First-principles data

PET-MAD-S 1.6 (machine-learned potential) run on CuPS3 (P-1) finished: volume = 22.4 A^3/atom
r²SCAN with HSE06 band edges run on cubic Mg₂Si, Siᵢ (remark: further charges may be stable) finished: unpaired-electron count n_unp at a net charge of +2 = 0.00, unpaired-electron count n_unp at a net charge of +1 = 1, unpaired-electron count n_unp at a net charge of 0 = 0.00
r2SCAN run on HfAgAuZn (F-43m) finished: average net Bader charge per Hf atom = 1.67 e, average net Bader charge per Ag atom = -0.27 e, average net Bader charge per Au atom = -1.22 e, average net Bader charge per Zn atom = -0.18 e
r²SCANh run on Ag2ZnSiSe4 (I-4) finished: static dielectric constant = 9.2
r2SCAN run on ScHfIr₂ (I4/mmm, #139) finished: Fermi-level DOS including spin-orbit effects = 0.37 per eV per atom, spin-orbit-corrected cohesive energy E_coh = 6.76 eV atom⁻¹
r2SCAN run on TiRhPt₃ (C2/m, #12) finished: volume-normalised absorption cross-section of a small spherical particle in water over 400–700 nm = 8.0 μm²/μm³, volume-normalised absorption cross-section of a small spherical particle in water over 700–1350 nm = 3.1 μm²/μm³
r2SCAN run on wurtzite GaN, Ca_Ga-B_Ga finished: pairing energy (energy released on pairing) for B_Ga⁰ + Ca_Ga⁰ ⇌ (B_Ga-Ca_Ga)⁰ = 0.78 eV, pairing energy (energy released on pairing) for B_Ga⁰ + Ca_Ga⁻¹ ⇌ (B_Ga-Ca_Ga)⁻¹ = 0.40 eV
r²SCAN+SOC run on LaScCu₂Ga₂ (P3̄m1, #164), pressurized to 3 GPa finished: volume = 18.7 A^3/atom
r2SCAN run on Pd₀.₄₉₂Cu₀.₅₀₈ (Fm3̄m, #225), statistically disordered mixed crystal finished: formation energy per atom = -0.08 eV atom⁻¹
HSE06 run on a-ZnSnO₃, V_Sn (remark: this method missed its lab check; a learned potential made the glass; often inside a band) finished: standard deviation over sites of the vertical charge transition level above the VBM, charge -3 to -4 = 0.51 eV
r²SCAN+D3(BJ) run on VF2Cl2 (P2/c), at 6 GPa finished: largest atomic spin magnetic moment = 0.905 μ_B
r2SCAN run on HfPdCuSi₂ (I4̄m2, #119) finished: volume = 14.8 A^3/atom
PBEsol run on δ′-NbN (P63/mmc), (10-11) surface finished: workfunction = 3.85 eV [experimental value: NbN (phase not stated): work function = 3.92 eV]
r²SCAN+rVV10 run on NdCuOTe (P4/nmm, #129) finished: crystallographic density Dx = 7.47 g/cm^3, energy above the convex hull of competing phases = 19 meV atom⁻¹
r2SCAN run on LaRhGa₂ (P2₁/m, #11) finished: imaginary dielectric function ε2 (interband only) at 3 eV = 13, imaginary dielectric function ε2 (interband only) at 5 eV = 8.3
r2SCAN run on PtAg₂Zn₃ (Cmmm, #65) finished: reflectance at a wavelength of 450 nm = 35 %, reflectance at a wavelength of 550 nm = 81 %, reflectance at a wavelength of 633 nm = 88 %, reflectance at a wavelength of 650 nm = 89 %